Simulation summary

Q: What does r²SCAN give for strontium cerium nitride (SrCeN2) (R-3m, rhombohedral)?
A: The field gradient Vzz (N) is 0.86 ×10²¹ V/m², the field gradient's asymmetry (N) is 0.00, the quadrupole coupling size (N) is 0.425 MHz and the highest NQR line (N) is 0.319 MHz.

Task: estimate the r²SCAN result for Sc4MgCo intermetallic (F-43m, cubic).
Answer: field gradient Vzz (Mg) -0.53 ×10²¹ V/m², field gradient's asymmetry (Mg) 0.00, quadrupole coupling size (Mg) 2.56 MHz, highest NQR line (Mg) 0.767 MHz, field gradient Vzz (Co) 7.05 ×10²¹ V/m² and field gradient's asymmetry (Co) 0.00

Task: estimate the r²SCAN result for Pd2GeSi (Pmc21, orthorhombic).
Answer: field gradient Vzz (Ge) -5.80 ×10²¹ V/m², field gradient's asymmetry (Ge) 0.27, quadrupole coupling size (Ge) 27.5 MHz, highest NQR line (Ge) 4.55 MHz, field gradient Vzz (Si) -2.85 ×10²¹ V/m² and field gradient's asymmetry (Si) 0.45

Task: estimate the r²SCAN result for zircon-type terbium(III) arsenate.
Answer: field gradient Vzz (As) -3.66 ×10²¹ V/m², field gradient's asymmetry (As) 0.00, quadrupole coupling size (As) 27.5 MHz, highest NQR line (As) 13.8 MHz, field gradient Vzz (O) 12.7 ×10²¹ V/m² and field gradient's asymmetry (O) 0.09

Task: estimate the r2SCAN+rVV10 result for digallium pentatelluride (I4/m, tetragonal).
Answer: field gradient Vzz (Ga) -0.93 ×10²¹ V/m², field gradient's asymmetry (Ga) 0.00, quadrupole coupling size (Ga) 3.85 MHz and highest NQR line (Ga) 1.93 MHz

Q: What does r2SCAN+rVV10 give for GaSnBi2 intermetallic (P4/mmm, tetragonal)?
A: The field gradient Vzz (Ga) is -0.01 ×10²¹ V/m², the field gradient Vzz (Sn) is 0.84 ×10²¹ V/m², the field gradient's asymmetry (Sn) is 0.00, the field gradient Vzz (Bi) is -15.6 ×10²¹ V/m², the field gradient's asymmetry (Bi) is 0.25 and the quadrupole coupling size (Bi) is 159 MHz.

Task: estimate the r2SCAN+U+rVV10 result for Tl2Mn(SO4)2·6H2O (P21/c).
Answer: field gradient Vzz (Tl) -3.72 ×10²¹ V/m², field gradient's asymmetry (Tl) 0.98, field gradient Vzz (Mn) -2.13 ×10²¹ V/m², field gradient's asymmetry (Mn) 0.80, quadrupole coupling size (Mn) 17.0 MHz and highest NQR line (Mn) 4.65 MHz

Q: What does r²SCAN give for BaCaPd2Zn2 (P-3m1)?
A: The field gradient Vzz (Ba) is -10.9 ×10²¹ V/m², the field gradient's asymmetry (Ba) is 0.00, the quadrupole coupling size (Ba) is 62.3 MHz, the highest NQR line (Ba) is 31.2 MHz, the field gradient Vzz (Ca) is 0.08 ×10²¹ V/m² and the field gradient's asymmetry (Ca) is 0.00.

Task: estimate the r²SCAN result for hafnium nickel germanide (Hf2Ni6Ge) (P-3m1, trigonal).
Answer: field gradient Vzz (Hf) -0.36 ×10²¹ V/m², field gradient's asymmetry (Hf) 0.00, quadrupole coupling size (Hf) 29.0 MHz, highest NQR line (Hf) 6.21 MHz, field gradient Vzz (Ni) -2.66 ×10²¹ V/m² and field gradient's asymmetry (Ni) 0.37

Task: estimate the r²SCAN result for Ni4IrPt4 intermetallic (I4/mmm, tetragonal).
Answer: field gradient Vzz (Ni) 1.26 ×10²¹ V/m², quadrupole coupling size (Ni) 4.92 MHz and highest NQR line (Ni) 2.55 MHz

Task: estimate the r²SCAN result for Ta4MoMn (P4/mmm).
Answer: field gradient Vzz (Mo) 2.70 ×10²¹ V/m², field gradient's asymmetry (Mo) 0.00, quadrupole coupling size (Mo) 1.43 MHz, highest NQR line (Mo) 0.430 MHz, field gradient Vzz (Mn) -2.12 ×10²¹ V/m² and field gradient's asymmetry (Mn) 0.00

Task: estimate the r²SCAN result for ScFe4Si2 (Pnnm).
Answer: field gradient Vzz (Sc) 1.49 ×10²¹ V/m², field gradient's asymmetry (Sc) 0.99, quadrupole coupling size (Sc) 7.91 MHz, highest NQR line (Sc) 1.52 MHz, field gradient Vzz (Si) 2.58 ×10²¹ V/m² and field gradient's asymmetry (Si) 0.18

Q: What does r²SCAN give for nickel iron sulfide (Ni2FeS4) (Fd-3m, cubic)?
A: The field gradient Vzz (Ni) is -1.80 ×10²¹ V/m², the field gradient's asymmetry (Ni) is 0.00, the quadrupole coupling size (Ni) is 7.04 MHz, the highest NQR line (Ni) is 3.52 MHz, the field gradient Vzz (Fe) is 0.00 ×10²¹ V/m² and the field gradient Vzz (S) is -0.77 ×10²¹ V/m².

Q: What does r²SCAN give for Ni2Rh2Zn intermetallic (C2/m, monoclinic)?
A: The field gradient Vzz (Ni) is -1.48 ×10²¹ V/m², the field gradient's asymmetry (Ni) is 0.72, the quadrupole coupling size (Ni) is 5.79 MHz, the highest NQR line (Ni) is 3.14 MHz, the field gradient Vzz (Rh) is -1.20 ×10²¹ V/m² and the field gradient's asymmetry (Rh) is 0.51.

Task: estimate the r²SCAN result for CaPt2In2 intermetallic (P21/m, monoclinic).
Answer: field gradient Vzz (Ca) 3.81 ×10²¹ V/m², field gradient's asymmetry (Ca) 0.38, quadrupole coupling size (Ca) 3.76 MHz and highest NQR line (Ca) 0.794 MHz

Q: What does r²SCAN give for CaLaNS (R3m, rhombohedral)?
A: The field gradient Vzz (Ca) is -0.24 ×10²¹ V/m², the field gradient's asymmetry (Ca) is 0.00, the quadrupole coupling size (Ca) is 0.242 MHz, the highest NQR line (Ca) is 0.052 MHz, the field gradient Vzz (La) is 6.64 ×10²¹ V/m² and the field gradient's asymmetry (La) is 0.00.

Task: estimate the r²SCAN result for Zr3Rh4Zn intermetallic (R-3m, rhombohedral).
Answer: field gradient Vzz (Zn) 0.16 ×10²¹ V/m², field gradient's asymmetry (Zn) 0.00, quadrupole coupling size (Zn) 0.469 MHz and highest NQR line (Zn) 0.141 MHz

Q: What does r²SCAN give for Nb5Cr4Mn intermetallic (P4/mmm, tetragonal)?
A: The field gradient Vzz (Mn) is -1.40 ×10²¹ V/m², the field gradient's asymmetry (Mn) is 0.00, the quadrupole coupling size (Mn) is 11.2 MHz and the highest NQR line (Mn) is 3.36 MHz.

Q: What does r2SCAN+rVV10 give for C6H6ONBr (P21)?
A: The field gradient Vzz (O) is 16.3 ×10²¹ V/m², the field gradient's asymmetry (O) is 0.95, the quadrupole coupling size (O) is 10.1 MHz, the highest NQR line (O) is 2.69 MHz, the field gradient Vzz (N) is -8.52 ×10²¹ V/m² and the field gradient's asymmetry (N) is 0.18.

Q: What does r2SCAN+rVV10 give for Sr6RhIr intermetallic (Amm2, orthorhombic)?
A: The field gradient Vzz (Rh) is -2.04 ×10²¹ V/m² and the field gradient's asymmetry (Rh) is 0.56.

Q: What does r2SCAN+rVV10 give for strontium manganese scandium selenide (Sr2MnScSe5) (Cmc21, orthorhombic)?
A: The field gradient Vzz (Mn) is -1.26 ×10²¹ V/m², the field gradient's asymmetry (Mn) is 0.94, the quadrupole coupling size (Mn) is 10.1 MHz, the highest NQR line (Mn) is 2.69 MHz, the field gradient Vzz (Sc) is 1.02 ×10²¹ V/m² and the field gradient's asymmetry (Sc) is 0.93.

Q: What does r2SCAN+rVV10 give for thallium iridium bromide (TlIrBr6) (C2/m, monoclinic)?
A: The field gradient Vzz (Tl) is -12.0 ×10²¹ V/m² and the field gradient's asymmetry (Tl) is 0.51.

Q: What does r2SCAN+rVV10 give for La4SbAs2S (Imma, orthorhombic)?
A: The field gradient Vzz (Sb) is 1.23 ×10²¹ V/m², the field gradient's asymmetry (Sb) is 0.79, the quadrupole coupling size (Sb) is 16.2 MHz, the highest NQR line (Sb) is 4.43 MHz, the field gradient Vzz (S) is 0.81 ×10²¹ V/m² and the field gradient's asymmetry (S) is 0.63.

Task: estimate the r²SCAN result for BaPr2Sc2O7 (P42/mnm).
Answer: field gradient Vzz (Ba) -9.78 ×10²¹ V/m², field gradient's asymmetry (Ba) 0.63, quadrupole coupling size (Ba) 55.8 MHz, highest NQR line (Ba) 29.7 MHz, field gradient Vzz (Sc) 2.39 ×10²¹ V/m² and field gradient's asymmetry (Sc) 0.36